First-principles data

r2SCAN meta-GGA predicts that the Ca-Ag-Sn compound Ca3Ag2Sn3 (Cmcm, no. 63) has a total magnetic moment of 0.00 μB per formula unit. DFT-LDA gives the barium manganese iron phosphide BaMnFeP2 (I-4m2, no. 119) (remark: doubtful) a total magnetic moment of 1.30 μB per formula unit. HSE06+D3 gives the strontium fluoride SrF2 (P63/mmc, no. 194) a total magnetic moment of 0.00 μB per formula unit. DFT (PBE) gives the magnesium boride MgB7 (Cmmm, no. 65) a total magnetic moment of 0.00 μB per formula unit. PBE+rVV10L+U predicts that CdMnTe2 (Cmmm) has a total magnetic moment of 0.00 μB per formula unit. optB86b-vdW predicts that Y2O2Se (P-3m1) has a total magnetic moment of 0.00 μB per formula unit. r2SCAN meta-GGA predicts that LaSc2Co (P4/mmm) has a total magnetic moment of 0.27 μB per formula unit. HSE06 hybrid DFT gives NaPF6 (R-3m, no. 166) a total magnetic moment of 0.00 μB per formula unit. r2SCAN+rVV10 gives the cesium indium oxide Cs4In4O7 (C2, no. 5) a total magnetic moment of 0.00 μB per formula unit. r2SCAN+rVV10 gives Mg2GaPN4 (Pmn21, no. 31) a total magnetic moment of 0.00 μB per formula unit. r2SCAN meta-GGA gives K3B5PO11(OH)2 (P2/c) (remark: the magnetic order is undecided) a total magnetic moment of 1.00 μB per formula unit. r2SCAN+rVV10 gives AlSbO4 (P21212, no. 18) a total magnetic moment of 0.00 μB per formula unit. OFR2 predicts that Hf3TaSi6As2 (P-1) has a total magnetic moment of 0.00 μB per formula unit. r2SCAN+rVV10 gives HgF2·H2O (Pcca, no. 54) a total magnetic moment of 0.00 μB per formula unit. r2SCANh gives Ag16HgZn7Si8Se32 (I-4, no. 82) a total magnetic moment of 0.00 μB per formula unit. r2SCAN+rVV10 predicts that the potassium tantalum tungsten sulfide KTaW6S14 (P-6, no. 174) has a total magnetic moment of 0.00 μB per formula unit.